monoclinic HfO2 (P21/c), vacancy of Hf next to a vacancy of O
functional: PBE0
remark: v_Hf–v_O(-4) may not be converged
transition level (3−/4−) above E_v: 6.02 eV

trigonal CaCd2Sb2(0001) covered by trigonal MgCl2(0001)
functional: r²SCAN+rVV10 with HSE06 band edges
valence-band offset (MgCl2 minus CaCd2Sb2): -5.31 eV
conduction-band offset (MgCl2 minus CaCd2Sb2): 1.11 eV

Cu1 S1 (No. 216)
functional: DFT (r2SCAN)
density: 4.61 g/cm³
formation energy ΔE_cp relative to the most competing phases: 14 meV atom⁻¹
cohesive energy: 3.69 eV atom⁻¹
DOS at E_F: 0.82 per eV per atom
observed: Cu1 S1 (P63/mmc): cohesive energy 670.2 kJ/mol (standard enthalpy of atomisation at 298 K); Cu1 S1 (covellite, P63/mmc): density 4.7 g/cm³ (specific gravity)

ordered Pb2CdSe0.5Te2.5 (No. 156)
functional: PET-OMat-S (machine-learned potential)
remark: without LO-TO splitting
maximum zone-center phonon frequency (no LO-TO splitting): 128 cm⁻¹